DFT results

C18H16O4 (space group P-1) | r²SCAN+rVV10 | unit cell volume: 696.2 Å³ | number of atoms in the cell: 76 | volume per atom: 9.160 Å³
MgAl2 (space group I4/mmm) | r²SCAN | unit cell volume: 107.2 Å³ | number of formula units Z: 2
LuBiGa2O6 (space group P-3m1) | SevenNet-l3i5 (machine-learned potential) | unit cell volume: 129.8 Å³ | number of atoms in the cell: 10
TiTa2Mn (space group P4/mmm) | PBEsol | unit cell volume (4 atoms): 61.56 Å³